DFT results

| Crystal | Symmetry | Case | Functional | Remark | Result |
|---|---|---|---|---|---|
| NiTi2O5 | Cmcm | (023) surface | r2SCAN | - | surface energy 0.87 J/m² |
| amorphous Sn19.5Ga10.9Mg7.1O62.5 | - | - | r²SCAN+rVV10 | a learned potential made the glass | density 5.76 g/cm³ |
| Pb5Al3F19 | I4cm, #108 | - | r2SCAN | - | mean Bader basin volume (Pb) 20.8 Å³; mean Bader basin volume (Al) 3.0 Å³; mean Bader basin volume (F) 13.6 Å³ |
| Ba3Au2Zn2Sb4 | P-3m1, #164 | - | r²SCAN+rVV10 | - | bulk modulus 50 GPa |
| hexaindium heptasulfide | P21/m, #11 | - | r²SCAN+rVV10 | - | magnetic moment 0.00 μB per atom |
| chalcopyrite zinc tin arsenide | - | biaxially strained by -1% in the (001) plane | optPBE-vdW | - | lowest optical phonon at the zone centre (negative if imaginary) 58.49 cm⁻¹ |
| Ca2NiCoN2 | Pmmm, #47 | - | r2SCAN | - | field gradient Vzz (Ca) -2.68 ×10²¹ V/m²; field gradient's asymmetry (Ca) 0.23; quadrupole coupling size (Ca) 2.65 MHz; highest NQR line (Ca) 0.564 MHz; field gradient Vzz (Ni) -2.46 ×10²¹ V/m²; field gradient's asymmetry (Ni) 0.00 |
| Ti3Au4In | P4/mmm, #123 | - | r²SCAN + spin-orbit coupling | - | orbital moments (spins along c, Au) 0.004 μB; orbital moments (spins along a, Au) -0.002 μB |